When FrTlNiF6 (Imma) is calculated with r²SCAN+U shifted to the HSE06 gap, the direct absorption onset at α = 1 μm⁻¹ is 3.60 eV, the calculated offset of the absorption onset above the band gap is 0.51 eV, the direct absorption onset at α = 10 μm⁻¹ is 5.45 eV, the direct-transition absorption coefficient α(589 nm) is 0.00 per μm and the ideal solar cell efficiency for a 0.5 μm thick absorber with direct absorption only is 1.2 %. We ran r²SCAN shifted to the HSE06 gap on V6BaCs4O18 (R3c, #161) and found that its direct absorption onset at α = 1 μm⁻¹ is 4.65 eV, its calculated offset of the absorption onset above the band gap is 0.00 eV, its direct absorption onset at α = 10 μm⁻¹ is 4.87 eV, its direct-transition absorption coefficient α(589 nm) is 0.00 per μm and its ideal solar cell efficiency for a 0.5 μm thick absorber with direct absorption only is 0.0 %. When RhRbAs2O7 (P-1, #2) is calculated with r²SCAN shifted to the HSE06 gap, the direct absorption onset at α = 1 μm⁻¹ is 3.57 eV, the calculated offset of the absorption onset above the band gap is 0.23 eV, the direct absorption onset at α = 10 μm⁻¹ is 3.87 eV, the direct-transition absorption coefficient α(589 nm) is 0.00 per μm and the ideal solar cell efficiency for a 0.5 μm thick absorber with direct absorption only is 1.0 %. When C22H27Cl2NSn (C2) is calculated with r²SCAN+rVV10 shifted to the HSE06 gap, the direct absorption onset at α = 1 μm⁻¹ is 5.29 eV, the calculated offset of the absorption onset above the band gap is 0.03 eV, the direct absorption onset at α = 10 μm⁻¹ is 5.49 eV, the direct-transition absorption coefficient α(589 nm) is 0.00 per μm and the ideal solar cell efficiency for a 0.5 μm thick absorber with direct absorption only is 0.0 %. When CsCrP2Se2S5 (C2) is calculated with r²SCAN+rVV10 shifted to the HSE06 gap, the direct absorption onset at α = 1 μm⁻¹ is 2.90 eV, the calculated offset of the absorption onset above the band gap is 0.02 eV, the direct absorption onset at α = 10 μm⁻¹ is 3.19 eV, the direct-transition absorption coefficient α(589 nm) is 0.00 per μm and the ideal solar cell efficiency for a 0.5 μm thick absorber with direct absorption only is 5.8 %. We ran r²SCAN+rVV10 shifted to the HSE06 gap on C13H6F5NO2 (P-1, #2) and found that its direct absorption onset at α = 1 μm⁻¹ is 3.61 eV, its calculated offset of the absorption onset above the band gap is 0.06 eV, its direct absorption onset at α = 10 μm⁻¹ is 3.73 eV, its direct-transition absorption coefficient α(589 nm) is 0.00 per μm and its ideal solar cell efficiency for a 0.5 μm thick absorber with direct absorption only is 0.8 %. We ran r²SCAN+rVV10 shifted to the HSE06 gap on C10H22Cl2CuN2O8S2 (P-1) and found that its direct absorption onset at α = 1 μm⁻¹ is 3.81 eV, its calculated offset of the absorption onset above the band gap is 1.16 eV, its direct absorption onset at α = 10 μm⁻¹ is 3.92 eV, its direct-transition absorption coefficient α(589 nm) is 0.00 per μm and its ideal solar cell efficiency for a 0.5 μm thick absorber with direct absorption only is 0.1 %. We ran r²SCAN+rVV10 shifted to the HSE06 gap on YI2Cl (C2/m, #12) and found that its direct absorption onset at α = 1 μm⁻¹ is 4.10 eV, its calculated offset of the absorption onset above the band gap is 0.35 eV, its direct absorption onset at α = 10 μm⁻¹ is 4.31 eV, its direct-transition absorption coefficient α(589 nm) is 0.00 per μm and its ideal solar cell efficiency for a 0.5 μm thick absorber with direct absorption only is 0.0 %. We ran r²SCAN+U shifted to the HSE06 gap on WNi2MgO6 (R3, #146) and found that its direct absorption onset at α = 1 μm⁻¹ is 3.83 eV, its calculated offset of the absorption onset above the band gap is 0.04 eV, its direct absorption onset at α = 10 μm⁻¹ is 3.99 eV, its direct-transition absorption coefficient α(589 nm) is 0.00 per μm and its ideal solar cell efficiency for a 0.5 μm thick absorber with direct absorption only is 0.2 %. We ran r²SCAN shifted to the HSE06 gap on Th(AsO4)Br (C2/m) and found that its direct absorption onset at α = 1 μm⁻¹ is 5.06 eV, its calculated offset of the absorption onset above the band gap is 0.61 eV, its direct absorption onset at α = 10 μm⁻¹ is 5.42 eV, its direct-transition absorption coefficient α(589 nm) is 0.00 per μm and its ideal solar cell efficiency for a 0.5 μm thick absorber with direct absorption only is 0.0 %. We ran r²SCAN+rVV10 shifted to the HSE06 gap on GaYBaS4 (P21/m, #11) and found that its direct absorption onset at α = 1 μm⁻¹ is 3.79 eV, its calculated offset of the absorption onset above the band gap is 1.14 eV, its direct absorption onset at α = 10 μm⁻¹ is 4.22 eV, its direct-transition absorption coefficient α(589 nm) is 0.00 per μm and its ideal solar cell efficiency for a 0.5 μm thick absorber with direct absorption only is 0.7 %. We ran r²SCAN+U shifted to the HSE06 gap on FeNiZnF6 (P42nm, #102) and found that its direct absorption onset at α = 1 μm⁻¹ is 5.38 eV, its calculated offset of the absorption onset above the band gap is 2.17 eV, its direct absorption onset at α = 10 μm⁻¹ is 6.89 eV, its direct-transition absorption coefficient α(589 nm) is 0.00 per μm and its ideal solar cell efficiency for a 0.5 μm thick absorber with direct absorption only is 0.0 %. We ran r²SCAN shifted to the HSE06 gap on SnScCsF6 (P3, #143) and found that its direct absorption onset at α = 1 μm⁻¹ is 6.09 eV, its calculated offset of the absorption onset above the band gap is 0.12 eV, its direct absorption onset at α = 10 μm⁻¹ is 6.11 eV, its direct-transition absorption coefficient α(589 nm) is 0.00 per μm and its ideal solar cell efficiency for a 0.5 μm thick absorber with direct absorption only is 0.0 %. We ran r²SCAN+rVV10 shifted to the HSE06 gap on C16H17NO2S (P21, #4) and found that its direct absorption onset at α = 1 μm⁻¹ is 4.86 eV, its calculated offset of the absorption onset above the band gap is 0.05 eV, its direct absorption onset at α = 10 μm⁻¹ is 5.33 eV, its direct-transition absorption coefficient α(589 nm) is 0.00 per μm and its ideal solar cell efficiency for a 0.5 μm thick absorber with direct absorption only is 0.0 %. We ran r²SCAN shifted to the HSE06 gap on La2Ag2Ti3O10 (I4/mmm) and found that its direct absorption onset at α = 1 μm⁻¹ is 4.09 eV, its calculated offset of the absorption onset above the band gap is 0.74 eV, its direct absorption onset at α = 10 μm⁻¹ is 4.55 eV, its direct-transition absorption coefficient α(589 nm) is 0.00 per μm and its ideal solar cell efficiency for a 0.5 μm thick absorber with direct absorption only is 0.0 %. We ran r²SCAN shifted to the HSE06 gap on Sc2TeO6 (P321, #150) and found that its direct absorption onset at α = 1 μm⁻¹ is 5.39 eV, its calculated offset of the absorption onset above the band gap is 0.43 eV, its direct absorption onset at α = 10 μm⁻¹ is 5.97 eV, its direct-transition absorption coefficient α(589 nm) is 0.00 per μm and its ideal solar cell efficiency for a 0.5 μm thick absorber with direct absorption only is 0.0 %. We ran r²SCAN+rVV10 shifted to the HSE06 gap on SiP2S6 (R3, #146) and found that its direct absorption onset at α = 1 μm⁻¹ is 2.82 eV, its calculated offset of the absorption onset above the band gap is 0.26 eV, its direct absorption onset at α = 10 μm⁻¹ is 3.21 eV, its direct-transition absorption coefficient α(589 nm) is 0.00 per μm and its ideal solar cell efficiency for a 0.5 μm thick absorber with direct absorption only is 5.8 %. When TmSm2Na3Se6 (C2/m, #12) is calculated with r²SCAN+rVV10 shifted to the HSE06 gap (remark: 4f levels left out), the direct absorption onset at α = 1 μm⁻¹ is 3.46 eV, the calculated offset of the absorption onset above the band gap is 0.88 eV, the direct absorption onset at α = 10 μm⁻¹ is 3.55 eV, the direct-transition absorption coefficient α(589 nm) is 0.00 per μm and the ideal solar cell efficiency for a 0.5 μm thick absorber with direct absorption only is 1.2 %. We ran r²SCAN shifted to the HSE06 gap on K3Zn2HF6 (I4/mmm) and found that its direct absorption onset at α = 1 μm⁻¹ is 6.45 eV, its calculated offset of the absorption onset above the band gap is 1.33 eV, its direct absorption onset at α = 10 μm⁻¹ is 6.55 eV, its direct-transition absorption coefficient α(589 nm) is 0.00 per μm and its ideal solar cell efficiency for a 0.5 μm thick absorber with direct absorption only is 0.0 %. We ran r²SCAN shifted to the HSE06 gap on PdAgCsF6 (P312, #149) and found that its direct absorption onset at α = 1 μm⁻¹ is 3.01 eV, its calculated offset of the absorption onset above the band gap is 0.03 eV, its direct absorption onset at α = 10 μm⁻¹ is 3.04 eV, its direct-transition absorption coefficient α(589 nm) is 0.00 per μm and its ideal solar cell efficiency for a 0.5 μm thick absorber with direct absorption only is 2.8 %. When C14H20N2O3S (P-1) is calculated with r²SCAN+rVV10 shifted to the HSE06 gap, the direct absorption onset at α = 1 μm⁻¹ is 4.10 eV, the calculated offset of the absorption onset above the band gap is 0.02 eV, the direct absorption onset at α = 10 μm⁻¹ is 5.03 eV, the direct-transition absorption coefficient α(589 nm) is 0.00 per μm and the ideal solar cell efficiency for a 0.5 μm thick absorber with direct absorption only is 0.0 %. We ran r²SCAN+U shifted to the HSE06 gap on MnP4O12 (P21/c, #14) and found that its direct absorption onset at α = 1 μm⁻¹ is 2.91 eV, its calculated offset of the absorption onset above the band gap is 0.20 eV, its direct absorption onset at α = 10 μm⁻¹ is 3.85 eV, its direct-transition absorption coefficient α(589 nm) is 0.00 per μm and its ideal solar cell efficiency for a 0.5 μm thick absorber with direct absorption only is 5.7 %. We ran r²SCAN shifted to the HSE06 gap on DyNaP2S6 (P-1, #2) (remark: 4f levels left out) and found that its direct absorption onset at α = 1 μm⁻¹ is 3.77 eV, its calculated offset of the absorption onset above the band gap is 0.20 eV, its direct absorption onset at α = 10 μm⁻¹ is 4.21 eV, its direct-transition absorption coefficient α(589 nm) is 0.00 per μm and its ideal solar cell efficiency for a 0.5 μm thick absorber with direct absorption only is 0.4 %. We ran r²SCAN+U shifted to the HSE06 gap on CrFeNiO4 (P21, #4) and found that its direct absorption onset at α = 1 μm⁻¹ is 3.28 eV, its calculated offset of the absorption onset above the band gap is 0.40 eV, its direct absorption onset at α = 10 μm⁻¹ is 3.52 eV, its direct-transition absorption coefficient α(589 nm) is 0.00 per μm and its ideal solar cell efficiency for a 0.5 μm thick absorber with direct absorption only is 2.2 %. We ran r²SCAN+rVV10 shifted to the HSE06 gap on C4H20B20Te4 (P-1) and found that its direct absorption onset at α = 1 μm⁻¹ is 3.32 eV, its calculated offset of the absorption onset above the band gap is 0.20 eV, its direct absorption onset at α = 10 μm⁻¹ is 4.10 eV, its direct-transition absorption coefficient α(589 nm) is 0.00 per μm and its ideal solar cell efficiency for a 0.5 μm thick absorber with direct absorption only is 2.0 %. When MgLi4Ge2S7 (Cc, #9) is calculated with r²SCAN shifted to the HSE06 gap, the direct absorption onset at α = 1 μm⁻¹ is 4.01 eV, the calculated offset of the absorption onset above the band gap is 0.17 eV, the direct absorption onset at α = 10 μm⁻¹ is 4.32 eV, the direct-transition absorption coefficient α(589 nm) is 0.00 per μm and the ideal solar cell efficiency for a 0.5 μm thick absorber with direct absorption only is 0.0 %. When CH10Cl3MnNO2 (P21/c, #14) is calculated with r²SCAN+U+rVV10 shifted to the HSE06 gap, the direct absorption onset at α = 1 μm⁻¹ is 5.95 eV, the calculated offset of the absorption onset above the band gap is 0.31 eV, the direct absorption onset at α = 10 μm⁻¹ is 6.03 eV, the direct-transition absorption coefficient α(589 nm) is 0.00 per μm and the ideal solar cell efficiency for a 0.5 μm thick absorber with direct absorption only is 0.0 %. When NpLiRbBr6 (P-31c, #163) is calculated with r²SCAN+rVV10 shifted to the HSE06 gap, the direct absorption onset at α = 1 μm⁻¹ is 3.28 eV, the calculated offset of the absorption onset above the band gap is 0.03 eV, the direct absorption onset at α = 10 μm⁻¹ is 3.88 eV, the direct-transition absorption coefficient α(589 nm) is 0.00 per μm and the ideal solar cell efficiency for a 0.5 μm thick absorber with direct absorption only is 0.9 %. We ran r²SCAN+rVV10 shifted to the HSE06 gap on CdNaCsS2 (I-4m2, #119) and found that its direct absorption onset at α = 1 μm⁻¹ is 2.86 eV, its calculated offset of the absorption onset above the band gap is 0.10 eV, its direct absorption onset at α = 10 μm⁻¹ is 3.74 eV, its direct-transition absorption coefficient α(589 nm) is 0.00 per μm and its ideal solar cell efficiency for a 0.5 μm thick absorber with direct absorption only is 6.4 %. We ran r²SCAN+rVV10 shifted to the HSE06 gap on C6H5N5 (P-1, #2) and found that its direct absorption onset at α = 1 μm⁻¹ is 4.89 eV, its calculated offset of the absorption onset above the band gap is 0.05 eV, its direct absorption onset at α = 10 μm⁻¹ is 4.97 eV, its direct-transition absorption coefficient α(589 nm) is 0.00 per μm and its ideal solar cell efficiency for a 0.5 μm thick absorber with direct absorption only is 0.0 %. When KGeH3 (P21/m, #11) is calculated with r²SCAN shifted to the HSE06 gap, the direct absorption onset at α = 1 μm⁻¹ is 3.27 eV, the calculated offset of the absorption onset above the band gap is 0.16 eV, the direct absorption onset at α = 10 μm⁻¹ is 3.43 eV, the direct-transition absorption coefficient α(589 nm) is 0.00 per μm and the ideal solar cell efficiency for a 0.5 μm thick absorber with direct absorption only is 2.3 %. When ZnMg14CaO16 (Pmmm, #47) is calculated with r²SCAN shifted to the HSE06 gap, the direct absorption onset at α = 1 μm⁻¹ is 6.13 eV, the calculated offset of the absorption onset above the band gap is 0.79 eV, the direct absorption onset at α = 10 μm⁻¹ is 6.68 eV, the direct-transition absorption coefficient α(589 nm) is 0.00 per μm and the ideal solar cell efficiency for a 0.5 μm thick absorber with direct absorption only is 0.0 %.